Calculated properties

Formula & Space group & Case & Method & Result \\
\hline
iron palladium & Pmma & - & HSE06 & calculated band gap 0.00 eV \\
Ba$_{3}$IrMgO$_{6}$ & R$\bar{3}$c & - & r²SCAN & bulk modulus 109 GPa \\
DyNa$_{3}$Se$_{6}$Sm$_{2}$ & C2/m & - & r2SCAN+rVV10 shifted to the HSE06 gap & refractive index at long wavelengths 2.39; electronic permittivity 5.69; refractive index at 589 nm 2.55; birefringence at long wavelengths 0.137; birefringence at 589 nm 0.187; Abbe number 10 \\
HfN$_{2}$Ti$_{2}$ & Immm & at 5 GPa & HISS & calculated band gap 0.00 eV \\
CaMn$_{3}$N$_{3}$ & P2$_{1}$/m & - & r²SCAN & states at the Fermi level 0.25 per eV per atom \\
DyNa$_{2}$O$_{6}$Pu & R3 & - & r²SCAN & formation energy -2.68 eV/atom \\
La$_{4}$Pd$_{3}$Pt$_{3}$Y$_{2}$ & I4/mmm & - & WC & calculated band gap 0.00 eV \\
Ag$_{2}$C & Fm$\bar{3}$m & - & HSE06 & density of states within about 0.4 eV of the Fermi level 0.451 states/eV per atom \\
LiRaYO$_{3}$ (lithium radium yttrium oxide) & Cmcm & - & r2SCAN shifted to the HSE06 gap & onset of direct absorption at 1 per μm 5.00 eV; calculated onset above band gap 0.40 eV; onset of direct absorption at 10 per μm 6.16 eV; direct absorption at 589 nm 0.00 per μm; efficiency of an ideal solar cell 0.5 μm thick by direct absorption 0.0 % \\
W2CrMn3 & R-3m & - & r²SCAN & field gradient Vzz (Mn) -2.28 ×10²¹ V/m²; field gradient's asymmetry (Mn) 0.68; quadrupole coupling size (Mn) 18.2 MHz; highest NQR line (Mn) 5.06 MHz \\
Ba$_{2}$Ge$_{2}$Sr & P2$_{1}$/c & - & PET-OMat, harmonic, on a structure that the potential relaxed and DFT didn't & lowest optical phonon at Γ (negative if imaginary) by a learned potential -12 cm⁻¹; highest phonon at Γ without the LO shift by a learned potential 198 cm⁻¹; lowest phonon among the waves that double the cell (negative if imaginary) by a learned potential -12 cm⁻¹; most imaginary phonon (negative, or 0 if there is none) by a learned potential -12 cm⁻¹; top of the phonon spectrum by a learned potential 198 cm⁻¹ \\
ordered In$_{0.25}$Ga$_{0.75}$N & P$\bar{4}$3m & - & r2SCANh & formation energy -0.47 eV/atom \\
Mo$_{2}$Se$_{6}$W & P3m1 & - & r2SCAN+rVV10 and r2SCAN & strongest Raman line 246 cm-1; strongest Raman line percent of area 37; strongest Raman line efficiency 1300 ×10⁻⁹ per cm per sr; total Raman efficiency 3500 ×10⁻⁹ per cm per sr; mean electronic permittivity 11.86 \\
Cd$_{4}$HgSSe$_{4}$ & R3m & +0.8% biaxial strain in the (0001) plane & SOGGA & energy relative to the unstrained cell 0.804 meV/atom; mean in-plane stress, positive in tension 0.696 GPa \\
Ba$_{2}$GaIn$_{3}$Mg$_{4}$ & P$\bar{4}$m2 & - & r²SCAN & wavelength (dip in reflectance) 740 nm; reflectance (dip in reflectance) 46 % \\
MoRuTaV & P4mm & +0.5% biaxial strain in the (100) plane & r²SCAN & volume 15.2 Å³/atom \\
AgCa$_{2}$Ga & Amm2 & - & r²SCAN & permittivity at 633 nm (ε1) -7.7; permittivity at 633 nm (ε2) 11 \\
(010)-oriented CaHo$_{2}$N$_{4}$Zr surface & Fmm2 & - & r²SCAN & surface energy 1.21 J/m2 \\
Cu$_{3}$F$_{2}$O$_{2}$ & P2$_{1}$/c & - & r²SCAN & highest phonon frequency 664 cm-1; highest longitudinal phonon frequency at gamma 664 cm-1; mean phonon frequency 296 cm-1; Debye temperature of the mean phonon frequency 568 K; widest phonon gap 49 cm-1; zero point energy 55.1 meV/atom \\
C22H20CuN4O6 & P-1 & (001) surface, ending in H (out of CH) over O, H, CN (out of C2N), C, H, C, C (out of C2N), H, C (out of CH) and H & r2SCAN+rVV10 & outer atoms move out from slab middle (H) -0.74 Å \\
AgPd2(PO4)2 & Fddd & at 300 K & r²SCAN & lattice thermal conductivity 5.5 W/(m K); isotopically pure lattice thermal conductivity 5.5 W/(m K); lattice thermal conductivity in 100 nm grains 3.4 W/(m K); lattice thermal diffusivity 2.3 mm²/s; isochoric heat capacity 2.41 MJ/(m³ K); heat capacity weighted anharmonic linewidth percent of frequency 1.6 \\
Cs5As2Br2 & Cmce & - & r2SCAN+rVV10 & volume 42.6 Å³/atom \\
TaRu5Si4 & P4/mmm & +0.75% biaxial strain in the (110) plane & PBEsol & lowest optical phonon at the zone centre (negative if imaginary) 36.65 cm⁻¹ \\
Ag2HgSnTe3S & Cm & (010) surface, ending in Te over Ag & r2SCAN+rVV10 & tensile surface stress averaged over directions 0.3 N/m \\